Computed values

1. V10BC9 (P3m1): PBE unit cell volume (20 atoms) 208.4 Å³
2. IrSn2 (I4/mcm): r²SCAN volume of the conventional unit cell (12 atoms) 238.3 Å³, volume per atom 19.86 Å³
3. HfTa4As4 (I4/m): r²SCAN cell volume 341.6 Å³, number of atoms in the cell 18
4. LaGaTeS (Pm): r²SCAN volume of the conventional unit cell 212.0 Å³, number of formula units Z 2
5. Li2W5S12 (P2): r²SCAN+rVV10 volume of the conventional unit cell (Z = 1) 416.7 Å³
6. tellurium(IV) oxide (TeO2) (P2_1/c): r²SCAN unit cell volume 612.7 Å³, number of atoms in the cell 36, volume per atom 17.02 Å³
7. CrSnF7 (P2/c): r²SCAN+U+rVV10 conventional cell volume (18 atoms) 203.6 Å³, volume per atom 11.31 Å³
8. SrPtZn2 (R-3m): HSE06 unit cell volume (hexagonal axes, 12 atoms) 270.7 Å³
9. Ni2MoO6 (Pbcn): r²SCAN+U unit cell volume 381.6 Å³, number of formula units Z 4
10. InAlNSb (R3m): PBE volume of the conventional unit cell (hexagonal axes, Z = 3) 267.3 Å³
11. AgFeHf2O6 (R3): PBE unit cell volume (hexagonal axes, Z = 3) 374.9 Å³
12. HfNbRuCu (Pmmm): r²SCAN conventional cell volume (Z = 1) 64.51 Å³
13. Mn2BeSi3 (P4/mmm): r²SCAN cell volume V (12 atoms) 127.1 Å³
14. Ba2B6O9(OH)4 (P2_1): r²SCAN+D3 volume of the unit cell (50 atoms) 489.5 Å³, volume per atom 9.790 Å³
15. ZnGa2SnN4 (Pmm2): PBEsol unit cell volume (Z = 1) 99.28 Å³
16. Ge4TeSe3 (R3m): PBE cell volume (hexagonal axes) 602.4 Å³, number of formula units Z 3
17. MgPb5Se6 (R32): MACE-MPA-0 (machine-learned potential) cell volume V (hexagonal axes) 1259 Å³, number of formula units Z 3
18. CaLi (Pm-3m): HSE12s+SOC volume of the conventional unit cell (Z = 1) 65.52 Å³
19. Hf2S3Se (P3m1): MACE-MPA-0+D3(BJ) (machine-learned potential) conventional cell volume 132.9 Å³, number of formula units Z 1
20. titanyl fluoride (TiOF2) (C2/c): r²SCAN volume of the conventional unit cell (16 atoms) 207.2 Å³
21. GaAl2Sb3 (Pmn2_1): r²SCAN unit cell volume 351.1 Å³, number of formula units Z 2
22. SrCu (R-3m): PBEsol+D3(BJ) cell volume (hexagonal axes, 12 atoms) 337.3 Å³
23. EuIr2Ge2 (Fmmm): r²SCAN conventional cell volume 366.8 Å³, number of atoms in the cell 20
24. Ba4Hg3Ga (Pmm2): HSE06 cell volume V (Z = 1) 305.2 Å³